Computed values

compound & space group & method & remark & net magnetic moment [μB/formula unit] \\
\hline
tetragonal CrSnAsO₆ & No. 102 & r2SCAN+U & - & 0.00 \\
β-YAl3 & R-3m & r²SCAN & - & 0.00 \\
beta-ytterbium disilicate & - & r²SCAN & the magnetic order is undecided & 0.00 \\
NbRhGe & Pnma & r2SCAN+rVV10 & - & 0.00 \\
CaAgMnF6 & C2/c & PBE+U & another spin order may be lower & 4.00 \\
K3Re2P4 & Cm & r2SCAN+rVV10 & - & 0.00 \\
tetragonal Fe₁₃Mn₃ & No. 123 & r²SCAN & doubtful: the cell isn't fully relaxed; another spin order may be lower & 44.2 \\
monoclinic EuH₂S₂ & No. 11 & r2SCAN+rVV10 & - & 7.0 \\
rhombohedral Li₆Pt₂Cu & No. 166 & r²SCAN & - & 0.00 \\
tetragonal Li₄NBr & No. 123 & r²SCAN & - & 0.00 \\
CdI2-type hafnium ditelluride & - & r2SCAN+D4 & - & 0.00 \\
orthorhombic CuAlTeSe & No. 24 & r2SCAN+rVV10 & - & 0.00 \\